Simulation summary

Formula, Symmetry, Case, Functional, Remark, Result, observed
W2B, I41/amd, -, r2SCAN meta-GGA, -, formation energy -0.24 eV per atom, "W2B (tetragonal C16 CuAl2-type, I4/mcm): formation enthalpy = -65.3 kJ/mol (298 K)"
Ru4WTi3 (11-20), "R-3m, no. 166", 8.6 Å thin film, HSE06 hybrid DFT, doubtful, density of states within about 0.2 eV of the Fermi level 0.461 states/eV per atom, -